DFT results

With r2SCAN+rVV10, we obtain for NaInSe2 (space group I-42d) an ε(0) of 8.
With r2SCAN meta-GGA, we obtain for PbCr3S5 (space group C2/m) a total magnetic moment per atom of 0.0 μ_B/atom.
With r2SCAN+rVV10 and r2SCAN, we obtain for ordered AgInSe0.5S1.5 (space group C2) a C46 of -2.5 GPa.
With r2SCAN+rVV10, we obtain for AuTh4Se3 (space group I4/mmm) a κ-weighted median phonon MFP (r2SCAN, BTE, 300 K) of 87.8 nm and a four-phonon (4ph) share of scattering among the phonons responsible for heat transport at 300 K from the Peierls–Boltzmann equation in r2SCAN of 24.6 %.
With r2SCAN meta-GGA, we obtain for RhPt3Al2 (space group Pmc2_1) an average Bader volume per Rh atom of 17.1 Å^3, an average Bader volume per Pt atom of 19.8 Å^3 and an average Bader volume per Al atom of 4.7 Å^3.
Calculations on Nb3SiB (space group Cmcm) with r2SCAN meta-GGA yield an unscreened free-carrier plasma energy ħω_p of 2.97 eV, a minimum Drude plasma frequency over polarization directions of 2.82 eV, a lowest plasmon excitation energy of 20.30 eV, a solar absorptivity of the opaque material of 44 %, a visible light transmission (VLT) through a 10 nm film of 23 % and a width of the hyperbolic region of 0.00 eV.
Calculations on Sr2Cu2SeSF2 (space group P4mm) with r2SCAN meta-GGA yield a linear pressure coefficient of Eg of 73.4 meV/GPa, a computed ∂Eg/∂(ln V) of -5.11 eV, a computed dE_g^dir/d ln V of -5.11 eV and a modulus of hydrostatic compression of 69.6 GPa.
Calculations on La3Pd2Sn2 (space group Pbcm) with r2SCAN meta-GGA yield an electronic density of states N(EF) with SO coupling of 0.47 per eV per atom.
Calculations on a calcium dopant on an indium site (Ca_{In}) in ZnInGaO4 (space group R3m) with DD-RSH-CAM (remark: further charges may be stable) yield a (+/0) thermodynamic transition level above the valence band edge of 1.06 eV, a (+/0) thermodynamic transition level below the conduction band edge of 3.41 eV, a (0/-) thermodynamic transition level above the valence band edge of 1.60 eV and a (0/-) thermodynamic transition level below the conduction band edge of 2.87 eV.
Calculations on SrNiN3 (space group C2/m) with r2SCAN meta-GGA yield a VB1–VB2 splitting of 0.28 eV.
With r2SCAN with HSE06 band edges, we obtain for the calcium vacancy (V_{Ca}) in rock-salt CaO (space group Fm-3m) a N_unpaired (q = -1) of 1 and a N_unpaired (q = -2) of 0.00.
With r2SCAN meta-GGA, we obtain for RbCuZrS3 (space group Cmcm) a VB1–VB2 splitting of 0.29 eV.
With r2SCAN+rVV10, we obtain for Sr4SbPO (space group I4mm) a hull distance of 2 meV per atom, a cohesive energy of 4.25 eV atom⁻¹, a mass per unit volume of 4.33 g cm⁻³ and a formation energy E_f calculated with spin–orbit coupling (SOC) of -1.825 eV atom⁻¹.
Calculations on GeAt2 (space group P-3m1) with r2SCAN+rVV10 yield an area-normalized exfoliation energy of 15.5 meV/Å^2, an exfoliation energy E_exf of 84 meV per atom and a single-layer ionisation potential of 5.57 eV.
With r2SCAN+rVV10, we obtain for BiIn2SnTe4 (space group P2/m) an ε2 at 3 eV excluding the intraband (Drude) term of 17 and an ε2 at 5 eV excluding the intraband (Drude) term of 2.8.
With r2SCAN meta-GGA, we obtain for cubic ZnO2 (ε_biax = -0.5% in the (110) plane) a lowest ω_opt(Γ) (< 0 if imaginary) of 131.3 cm^-1, a one-third of the trace of the high-frequency dielectric tensor of 3.791 and a static refractive index n(0) averaged over directions of 1.947.
Calculations on Ba2UPuS6 (space group P2_1/c) with r2SCAN+rVV10 yield an effective density of states in the valence band at 300 K of 9.7e+19 cm⁻³, an energy offset ΔE to the next same-spin valence band of 0.00 eV and an absolute energy difference between the majority- and minority-spin VBMs of 1.40 eV.
With r2SCAN+rVV10, we obtain for ordered NbSe0.5S1.5 (space group P3m1) a C11 of 178 GPa, a C12 of 64.2 GPa, a C13 of 10.4 GPa, a C33 of 45.9 GPa, a C44 of 13.2 GPa and a C14 of -0.3 GPa.
With r2SCAN with HSE06 band edges, we obtain for a fluorine dopant on an oxygen site (F_{O}) in Zn3(AsO4)2 (space group P2_1/c) (Wyck. 4e, frac. coords 0.28 0.64 0.47, defect's lowest-energy growth limit) an energy of defect formation with the Fermi level at the gap centre of 0.59 eV.
With r2SCAN meta-GGA, we obtain for a (01-18) slab of Pd4Zn (space group R-3m) a surface energy of 1.5 J/m².
Calculations on La4RhPtAu2 (space group P2/m) with r2SCAN meta-GGA yield a reflection dip wavelength λ_dip of 490 nm and a dip reflectance of 38 %.
With rev-vdW-DF2, we obtain for Ni3GeTe2 (space group P6_3/mmc) a heat of formation of -0.3 eV atom⁻¹.
Calculations on LaMnF7 (space group P2_1/c) with r2SCAN+U yield a C46 of -19.4 GPa.
With r2SCAN+rVV10, we obtain for RbLiLa2S4 (space group Cmcm) a Rb 4p PDOS per atom integrated over occupied states of 6.0, an occupied Rb 4p band center relative to the valence band maximum of -9.56 eV, a La 5d PDOS per atom integrated over occupied states of 1.8, a La 4f PDOS per atom integrated over occupied states of 0.2, an occupied La 4f band center relative to the valence band maximum of -0.78 eV and a S 3p PDOS per atom integrated over occupied states of 4.9.
With rev-vdW-DF2, we obtain for EuGe2P2 (space group R-3m) a heat of formation of -0.5 eV atom⁻¹.
Calculations on Pb2MnWO6 (space group Fm-3m) with r2SCAN+U yield a site-averaged Mn spin moment (incl. induced contributions) of 5 μ_B.
Calculations on a hexagonal carbon(0001)/tetragonal barium peroxide (001) stack, coincidence cell 2 with r2SCAN+rVV10 (remark: this method failed a lab check: work of separation) yield a work per unit area to separate the interface into two free surfaces of 0.410 J/m².
Calculations on a (001) slab of ordered Cu2Hg0.6Zn0.4SnS4 (space group C2) (a half layer of Hg termination above S, Cu, S, Sn and S and, on the other side, a half layer of Hg termination above S, Cu, S, Sn, S, Cu, S, Hg, S, Cu, S, Sn and S) with r2SCAN meta-GGA yield an average surface energy of 0.44 J/m² and a mean direction-averaged surface stress (tensile positive) of 0.0 N/m.
Calculations on MgAuSb (space group F-43m) with PET-OMat-S (machine-learned potential) yield a lowest ω_opt(Γ) (< 0 if imaginary) of 107.6 cm^-1.
With r2SCAN meta-GGA, we obtain for B1 PbS (uniaxially strained by +0.5% along [110]) a ΔE vs. the undeformed cell of 0.133 meV per atom and a stress along the uniaxial loading direction (positive for tension) of 0.322 GPa.
Calculations on PdZr deposited on amorphous zirconia with r2SCAN meta-GGA (remark: a learned potential made the glass; this method failed a lab check: effective work function on HfO₂) yield an effective work function of 3.81 eV.
Calculations on Sr2FeScAsO3 (space group P4/nmm) with r2SCAN meta-GGA yield a principal component of the electric field gradient at the iron site of -1.48 ×10²¹ V/m², an iron electric field gradient (EFG) asymmetry parameter of 0.90, a principal component of the electric field gradient at the scandium site of 6.01 ×10²¹ V/m², a scandium electric field gradient (EFG) asymmetry parameter of 0.07, a magnitude of the Sc quadrupole coupling constant of 32.0 MHz and a highest zero-field quadrupole resonance frequency of the Sc nuclei of 6.85 MHz.